{"compound": "3C-carborundum", "system": "vacancy-assisted diffusion of substitutional phosphorus on silicon sites, +1 charge state", "method": "RPA+ on HSE06's orbitals", "remark": "In r2SCAN the search met a form with two or more host atoms on other elements' sites, 3.4 eV under the path's top; The program warned of excitonic_instability at the lowest form or on the highest hop, so an electronic state may not be the lowest; At the highest saddle the closed shell isn't the lowest electronic state; If the spin changes on the way, to 2 unpaired electrons, the barrier in r2SCAN could be as low as 5.68 eV; If the spin changes on the way, to 2 unpaired electrons, the barrier in HSE06 could be as low as 6.40 eV; HSE06's gap at that k-point is only 0.21 eV in one structure, and the RPA is unsure at small gaps; HSE06's own value at that k-point differs by 0.35 eV from that with the cell's usual sampling, so the defect's levels disperse or its state differs; The program warned of excitonic_instability and gap_may_close; this method missed its lab check", "barrier to long-range migration in 3D [eV]": 6.57}